monoclinic La3Au2N [C2/c]; r2SCAN meta-GGA; mean atoms-in-molecules (AIM) basin volume for La 23.6 Å³; mean atoms-in-molecules (AIM) basin volume for Au 35.3 Å³; mean atoms-in-molecules (AIM) basin volume for N 15.5 Å³
ZnNiF6 [R-3]; r2SCAN+U; mean atoms-in-molecules (AIM) basin volume for Zn 8.2 Å³; mean atoms-in-molecules (AIM) basin volume for Ni 6.1 Å³; mean atoms-in-molecules (AIM) basin volume for F 12.4 Å³
tetragonal CaY4In5 [P4/mmm]; r2SCAN meta-GGA; mean atoms-in-molecules (AIM) basin volume for Ca 15.3 Å³; mean atoms-in-molecules (AIM) basin volume for Y 18.6 Å³; mean atoms-in-molecules (AIM) basin volume for In 35.7 Å³
orthorhombic La3Ru2Pd2Ge4 [Immm]; r2SCAN meta-GGA; mean atoms-in-molecules (AIM) basin volume for La 22.0 Å³; mean atoms-in-molecules (AIM) basin volume for Ru 18.8 Å³; mean atoms-in-molecules (AIM) basin volume for Pd 24.2 Å³; mean atoms-in-molecules (AIM) basin volume for Ge 19.9 Å³
orthorhombic Fe5ZnAl6 [Cmmm]; r2SCAN meta-GGA; mean atoms-in-molecules (AIM) basin volume for Fe 16.6 Å³; mean atoms-in-molecules (AIM) basin volume for Zn 15.1 Å³; mean atoms-in-molecules (AIM) basin volume for Al 9.6 Å³
SrPd2Zn5 [Immm]; r2SCAN meta-GGA; mean atoms-in-molecules (AIM) basin volume for Sr 19.2 Å³; mean atoms-in-molecules (AIM) basin volume for Pd 22.1 Å³; mean atoms-in-molecules (AIM) basin volume for Zn 16.7 Å³
monoclinic ordered Ga0.25Al0.75N [Pm]; r2SCAN meta-GGA; mean atoms-in-molecules (AIM) basin volume for Ga 9.0 Å³; mean atoms-in-molecules (AIM) basin volume for Al 3.8 Å³; mean atoms-in-molecules (AIM) basin volume for N 16.2 Å³
triclinic C11H15N5S [P-1]; r2SCAN+rVV10; mean atoms-in-molecules (AIM) basin volume for C 8.7 Å³; mean atoms-in-molecules (AIM) basin volume for H 5.6 Å³; mean atoms-in-molecules (AIM) basin volume for N 16.1 Å³; mean atoms-in-molecules (AIM) basin volume for S 25.0 Å³
tetragonal La2NiPt3Zn4 [P-4m2]; r2SCAN meta-GGA; mean atoms-in-molecules (AIM) basin volume for La 21.1 Å³; mean atoms-in-molecules (AIM) basin volume for Ni 15.4 Å³; mean atoms-in-molecules (AIM) basin volume for Pt 24.7 Å³; mean atoms-in-molecules (AIM) basin volume for Zn 13.9 Å³
Cr2RhIr5 [Amm2]; r2SCAN meta-GGA; mean atoms-in-molecules (AIM) basin volume for Cr 8.8 Å³; mean atoms-in-molecules (AIM) basin volume for Rh 13.7 Å³; mean atoms-in-molecules (AIM) basin volume for Ir 15.5 Å³
CsPtUO6 [Imma]; r2SCAN meta-GGA; mean atoms-in-molecules (AIM) basin volume for Cs 37.8 Å³; mean atoms-in-molecules (AIM) basin volume for Pt 11.7 Å³; mean atoms-in-molecules (AIM) basin volume for U 14.2 Å³; mean atoms-in-molecules (AIM) basin volume for O 14.6 Å³
hexagonal Mg6RuGa2 [P-62m]; r2SCAN meta-GGA; mean atoms-in-molecules (AIM) basin volume for Mg 7.2 Å³; mean atoms-in-molecules (AIM) basin volume for Ru 46.6 Å³; mean atoms-in-molecules (AIM) basin volume for Ga 38.9 Å³
Cu2Si [P-62m]; r2SCAN meta-GGA; mean atoms-in-molecules (AIM) basin volume for Cu 11.3 Å³; mean atoms-in-molecules (AIM) basin volume for Si 13.5 Å³
Pd3VS4 [P-43m]; r2SCAN meta-GGA; mean atoms-in-molecules (AIM) basin volume for Pd 21.2 Å³; mean atoms-in-molecules (AIM) basin volume for V 9.2 Å³; mean atoms-in-molecules (AIM) basin volume for S 26.6 Å³
La4Au9Al13 [P-6m2]; r2SCAN meta-GGA; mean atoms-in-molecules (AIM) basin volume for La 22.2 Å³; mean atoms-in-molecules (AIM) basin volume for Au 33.3 Å³; mean atoms-in-molecules (AIM) basin volume for Al 9.3 Å³
orthorhombic Y4PdS2 [Cmcm]; r2SCAN meta-GGA; mean atoms-in-molecules (AIM) basin volume for Y 18.3 Å³; mean atoms-in-molecules (AIM) basin volume for Pd 39.5 Å³; mean atoms-in-molecules (AIM) basin volume for S 27.2 Å³
monoclinic Sc3IrC4 [C2/m]; r2SCAN meta-GGA; mean atoms-in-molecules (AIM) basin volume for Sc 9.4 Å³; mean atoms-in-molecules (AIM) basin volume for Ir 17.4 Å³; mean atoms-in-molecules (AIM) basin volume for C 11.8 Å³
hexagonal SrAlSi [P-6m2]; r2SCAN meta-GGA; mean atoms-in-molecules (AIM) basin volume for Sr 20.4 Å³; mean atoms-in-molecules (AIM) basin volume for Al 15.3 Å³; mean atoms-in-molecules (AIM) basin volume for Si 39.0 Å³
monoclinic Rb2Hg2PtBr8 [C2/m]; r2SCAN+rVV10; mean atoms-in-molecules (AIM) basin volume for Rb 27.6 Å³; mean atoms-in-molecules (AIM) basin volume for Hg 24.0 Å³; mean atoms-in-molecules (AIM) basin volume for Pt 23.2 Å³; mean atoms-in-molecules (AIM) basin volume for Br 34.9 Å³
monoclinic ZrTe2 [C2/m]; r2SCAN+rVV10; mean atoms-in-molecules (AIM) basin volume for Zr 15.2 Å³; mean atoms-in-molecules (AIM) basin volume for Te 39.0 Å³
RbAcZnTe3 [P21/m]; r2SCAN+rVV10; mean atoms-in-molecules (AIM) basin volume for Rb 29.7 Å³; mean atoms-in-molecules (AIM) basin volume for Zn 17.1 Å³; mean atoms-in-molecules (AIM) basin volume for Ac 27.2 Å³; mean atoms-in-molecules (AIM) basin volume for Te 51.1 Å³
orthorhombic CsAsSe2 [Pbca]; r2SCAN+rVV10; mean atoms-in-molecules (AIM) basin volume for Cs 39.2 Å³; mean atoms-in-molecules (AIM) basin volume for As 23.3 Å³; mean atoms-in-molecules (AIM) basin volume for Se 36.6 Å³
tetragonal SrScSb [P4/nmm]; r2SCAN+rVV10; mean atoms-in-molecules (AIM) basin volume for Sr 22.1 Å³; mean atoms-in-molecules (AIM) basin volume for Sc 17.4 Å³; mean atoms-in-molecules (AIM) basin volume for Sb 50.0 Å³
SrCu6Sn2 [P4/mmm]; r2SCAN meta-GGA; mean atoms-in-molecules (AIM) basin volume for Sr 19.4 Å³; mean atoms-in-molecules (AIM) basin volume for Cu 14.1 Å³; mean atoms-in-molecules (AIM) basin volume for Sn 27.1 Å³
monoclinic BaTiO3 [C2/c]; r2SCAN meta-GGA; mean atoms-in-molecules (AIM) basin volume for Ba 24.2 Å³; mean atoms-in-molecules (AIM) basin volume for Ti 7.8 Å³; mean atoms-in-molecules (AIM) basin volume for O 15.6 Å³
orthorhombic HfTi2Se [Cmcm]; r2SCAN meta-GGA; mean atoms-in-molecules (AIM) basin volume for Hf 19.0 Å³; mean atoms-in-molecules (AIM) basin volume for Ti 14.3 Å³; mean atoms-in-molecules (AIM) basin volume for Se 21.9 Å³
monoclinic C12H9MnO3S [P21/m]; r2SCAN+rVV10; mean atoms-in-molecules (AIM) basin volume for Mn 9.2 Å³; mean atoms-in-molecules (AIM) basin volume for H 6.5 Å³; mean atoms-in-molecules (AIM) basin volume for C 10.2 Å³; mean atoms-in-molecules (AIM) basin volume for O 19.4 Å³; mean atoms-in-molecules (AIM) basin volume for S 24.8 Å³
monoclinic C7H9CuIN [C2/c]; r2SCAN+rVV10; mean atoms-in-molecules (AIM) basin volume for N 13.3 Å³; mean atoms-in-molecules (AIM) basin volume for H 6.8 Å³; mean atoms-in-molecules (AIM) basin volume for Cu 14.8 Å³; mean atoms-in-molecules (AIM) basin volume for C 10.1 Å³; mean atoms-in-molecules (AIM) basin volume for I 42.0 Å³
hexagonal ScAgSn [P-62m]; r2SCAN meta-GGA; mean atoms-in-molecules (AIM) basin volume for Sc 13.0 Å³; mean atoms-in-molecules (AIM) basin volume for Ag 22.1 Å³; mean atoms-in-molecules (AIM) basin volume for Sn 28.8 Å³
monoclinic PtAuTe4 [C2/m]; r2SCAN+rVV10; mean atoms-in-molecules (AIM) basin volume for Pt 21.1 Å³; mean atoms-in-molecules (AIM) basin volume for Au 22.7 Å³; mean atoms-in-molecules (AIM) basin volume for Te 27.3 Å³
La6Co3Ga [P21/m]; r2SCAN meta-GGA; mean atoms-in-molecules (AIM) basin volume for La 27.4 Å³; mean atoms-in-molecules (AIM) basin volume for Co 25.4 Å³; mean atoms-in-molecules (AIM) basin volume for Ga 35.2 Å³
tetragonal CaY3Pd12 [P4/mmm]; r2SCAN meta-GGA; mean atoms-in-molecules (AIM) basin volume for Ca 11.5 Å³; mean atoms-in-molecules (AIM) basin volume for Y 13.1 Å³; mean atoms-in-molecules (AIM) basin volume for Pd 18.6 Å³